Simulation summary

compound	symmetry	functional	result
SrPb₃Sb₂O	Imm2, #44	r2SCAN	unit cell volume (Z = 2) 405.4 Å³; volume per atom 28.96 Å³
ZrGeO₄ (zirconium germanate)	Cmmm, #65	rigid-ion Morse (force field)	volume of the conventional unit cell 132.7 Å³; number of formula units Z 2
SnTa3S6	P63/mcm	r2SCAN	unit cell volume (20 atoms) 423.6 Å³; volume per atom 21.18 Å³
brannerite-type magnesium metavanadate	-	r2SCAN	volume of the unit cell 202.3 Å³; number of atoms in the cell 18; volume per atom 11.24 Å³
IrNiSi₂	P4mm, #99	r2SCAN	conventional cell volume (4 atoms) 50.70 Å³
LuAgOSe	Pmn2₁, #31	r²SCAN+rVV10	unit-cell volume 139.9 Å³; number of formula units Z 2; volume per atom 17.49 Å³
hexagonal HoH₃O₃	-	PBEsol	cell volume (Z = 2) 117.2 Å³; volume per atom 8.369 Å³
ordered Na₃AlAs₁.₅P₀.₅	Cm, #8	r²SCAN+D4	volume of the conventional unit cell (24 atoms) 559.3 Å³; volume per atom 23.31 Å³
Mg₅Zn₃O₈	R3m, #160	rigid-ion Morse (force field)	cell volume V (hexagonal axes) 452.3 Å³; number of formula units Z 3; volume per atom 9.423 Å³
B₄N₂PSb	Cm, #8	PET-OMat-S (machine-learned potential)	cell volume V 183.7 Å³; number of atoms in the cell 16
ordered In₀.₂₅Al₀.₇₅P₀.₇₅Sb₀.₂₅	Pm, #6	PBEsol	unit-cell volume (8 atoms) 189.1 Å³
Pt₂Ni₂Ga₃Al₃	Pm, #6	PBE	cell volume V 153.4 Å³; number of formula units Z 1